Simulation summary

* RbBa2BiO5 (space group Immm): r²SCAN (remark: without LO-TO splitting) maximum zone-center phonon frequency (no LO-TO splitting) 553 cm^-1
* amorphous SnO2, As on Sn's site, mean over sites: HSE (remark: this method failed its lab check; a learned potential made the glass) U_eff (q = 0) -1.18 eV
* FeNi8 (space group I4/mmm): r²SCAN (remark: without LO-TO splitting) maximum zone-center phonon frequency (no LO-TO splitting) 284 cm^-1
* BaAg2Ga5 (space group Immm): r²SCAN modulus of elasticity in shear 23.4 GPa, E-modulus 61.9 GPa, transverse contraction ratio 0.33, theoretical density 6.91 g/cm3, modulus of hydrostatic compression 58.1 GPa, A^U 0.84